DFT results

Formula  Symmetry  Case  Method  Result
Ni₃Ir  Pm3̄m  -  r2SCAN  real part of the dielectric function at 633 nm -16; imaginary part of the dielectric constant at a wavelength of 633 nm 28
InGaZnO4  P2/m  Hf on In's site next to Zn on Ga's site, an ordered alloy  r2SCAN  E_bind for Hf_{In} (q = +1) + Zn_{Ga} (q = 0) → (Hf_{In}–Zn_{Ga}) (q = +1) (> 0 is attractive) 0.06 eV; E_bind for Hf_{In} (q = +1) + Zn_{Ga} (q = -1) → (Hf_{In}–Zn_{Ga}) (q = 0) (> 0 is attractive) 0.35 eV
InGaAl₈As₄Sb₆  Pm  -  PET-MAD-S 1.6 (machine-learned potential)  volume per atom 27.2 A^3/atom
AlGaO₃  Cmc2₁  -  r²SCAN+D3(BJ)  D_calc 4.903 g/cm³; average nearest-neighbor distance 1.827 Å; unit-cell edge length a 2.975 Å; b-axis lattice constant 13.87 Å; c lattice constant 4.751 Å; average distance from Al to its 6 nearest neighbors 1.939 Å